Calculated properties

At the PET-OMAD-S (machine-learned potential) level, the magnesium zinc oxide MgZnO2 (Pmmn) shows a volume of the unit cell of 76.33 Å³ and a number of formula units Z of 2.
According to DFT-r2SCAN, RuCuAl3 intermetallic (I4mm) has a volume of the unit cell (10 atoms) of 135.2 Å³.
At the r²SCAN+D3(BJ) level, TaReS3Te (P3m1) shows a volume of the unit cell (6 atoms) of 118.0 Å³ and a volume per atom of 19.67 Å³.
According to DFT-PBEsol, GeSc2Se2Te2 (Imm2) has a volume of the unit cell of 356.0 Å³ and a number of formula units Z of 2.
At the r²SCAN+rVV10 level, L21 Fe2MnGa (remark: not the ground state) shows a volume of the unit cell (Z = 4) of 196.8 Å³.
According to DFT-PBEsol, cinnabar-type mercury selenide has a volume of the unit cell of 152.5 Å³, a number of formula units Z of 3 and a volume per atom of 25.41 Å³.
According to DFT-PBEsol, the palladium germanide PdGe4 (Ccce) has a volume of the unit cell (Z = 4) of 350.8 Å³ and a volume per atom of 17.54 Å³.
According to DFT-PBEsol, Si5C3Ge2 (Cm) has a volume of the unit cell of 276.1 Å³ and a number of atoms in the cell of 20.
At the r²SCAN+U level, LiNi2O2F (P4/nmm) shows a volume of the unit cell (Z = 2) of 106.8 Å³ and a volume per atom of 8.900 Å³.
At the DFT-r2SCAN level, the samarium europium nickel carbide Sm4EuNi3C (P21/m) shows a volume of the unit cell of 402.1 Å³ and a number of formula units Z of 2.
At the DFT-r2SCAN level, Ag4OF (P2/m) shows a volume of the unit cell (Z = 1) of 87.00 Å³ and a volume per atom of 14.50 Å³.
According to HSE06+D3, NSF3 (Pnma) has a volume of the unit cell of 312.4 Å³ and a number of atoms in the cell of 20.
At the DFT-PBEsol level, CdZn3Se3Te (R3m) shows a volume of the unit cell (hexagonal axes, 24 atoms) of 603.7 Å³.
According to DFT-r2SCAN, Ti3Rh2In3 intermetallic (P-62m) has a volume of the unit cell of 140.8 Å³ and a number of formula units Z of 1.
According to DFT-PBE, RhCu (P-6m2) has a volume of the unit cell of 26.66 Å³ and a number of formula units Z of 1.
At the DFT-PBEsol level, Ti6SiAs (Pm-3) shows a volume of the unit cell (8 atoms) of 121.1 Å³ and a volume per atom of 15.14 Å³.